DFT results

Ti3Co2Pd in P4/mmm
functional: r2SCAN
magnetic moment: 0.00 μB per atom

MgTiCu2 in P4/mmm
functional: r2SCAN
magnetic moment: 0.13 μB per atom

GeTc2O6 in P-31m
functional: HSE06
magnetic moment: 0.00 μB per atom

NaNpO2(OH)2 in P212121
functional: r2SCAN+U
magnetic moment: 0.25 μB per atom

intermetallic LaMg2Co in Cmcm
functional: r2SCAN
magnetic moment: 0.00 μB per atom

intermetallic Co5Mo3 in P4/mmm
functional: LAK
remark: not the ground state
magnetic moment: 1.03 μB per atom

cesium calcium manganese chloride (CsCaMnCl6) in C2
functional: r2SCAN+U+rVV10
magnetic moment: 0.44 μB per atom

magnesium nickel antimonide (MgNi2Sb) in Fm-3m
functional: PBEsol
magnetic moment: 0.00 μB per atom

CuMgVO4 in Cmcm
functional: r2SCAN+U
magnetic moment: 0.00 μB per atom

intermetallic Ni2Cu in Immm
functional: LDA
magnetic moment: 0.24 μB per atom

hafnium titanium germanide (HfTi2Ge) in Cmcm
functional: r2SCAN
magnetic moment: 0.00 μB per atom

intermetallic Fe6CoPt12 in R-3
functional: r2SCAN
magnetic moment: 1.39 μB per atom

(H3O)3(N2O5)(NO3)3 in P1
functional: r2SCAN+rVV10
magnetic moment: 0.00 μB per atom

potassium vanadium chloride (K2VCl4) in I4/mmm
functional: r2SCAN+U+rVV10
magnetic moment: 0.00 μB per atom

Fr2VCl5F in I4mm
functional: r2SCAN+U+rVV10
magnetic moment: 0.00 μB per atom

intermetallic VPd3 in Pm-3m, +2.25% uniaxial strain along [111], other dimensions held
functional: HSE06
remark: not the ground state
magnetic moment: 0.56 μB per atom

cesium sodium silver fluoride (Cs4NaAg3F12) in I4/mmm
functional: r2SCAN
magnetic moment: 0.00 μB per atom

Sr8AsN4 in C2/m
functional: r2SCAN+rVV10
magnetic moment: 0.05 μB per atom

EuB2C2 in I4/mcm
functional: r2SCAN
magnetic moment: 0.00 μB per atom

NiU3O10 in P-1
functional: r2SCAN+U
magnetic moment: 0.00 μB per atom

cesium bromide (CsBr3) in Pnma
functional: r2SCAN
magnetic moment: 0.00 μB per atom

AgPb2Cu2(AsO4)3 in I41/a
functional: r2SCAN
remark: the magnetic order is undecided
magnetic moment: 0.10 μB per atom

TiTaRu4AlSi in R3m
functional: HSE06
magnetic moment: 0.00 μB per atom

rubidium cadmium arsenide (RbCd4As3) in R-3m
functional: r2SCAN+rVV10
magnetic moment: 0.00 μB per atom

thallium vanadium bromide (Tl2VBr6) in C2/m
functional: r2SCAN+U+rVV10
magnetic moment: 0.11 μB per atom

europium zinc phosphide (Eu2ZnP2) in Cmc21
functional: r2SCAN
magnetic moment: 2.80 μB per atom

intermetallic HfTaAl2 in I4/mmm
functional: r2SCAN
magnetic moment: 0.00 μB per atom

Cs4ZnP2 in R-3m
functional: HSE06
magnetic moment: 0.00 μB per atom

La8CoIn3 in P63mc
functional: r2SCAN
magnetic moment: 0.00 μB per atom

neodymium aluminum silicide (NdAlSi2) in P-3m1, +2.4% biaxial strain in the (0001) plane, other dimensions held
functional: BLYP+U+SOC
magnetic moment: 0.76 μB per atom

intermetallic Fe2Rh6Pt in C2/m
functional: r2SCAN
magnetic moment: 0.00 μB per atom

In4Ge4O13F in F-43m
functional: r2SCAN+rVV10
magnetic moment: 0.00 μB per atom